{"compound": "ordered Sn0.25Ge0.75Se2O6", "space_group": "#2", "system": "As atom occupying a Se lattice site", "method": "r2SCAN+rVV10, against HSE06's band edges", "energy separation between the deepest defect level and the nearest band edge [eV]": 2.78, "acceptor ionization energy [eV]": 2.78}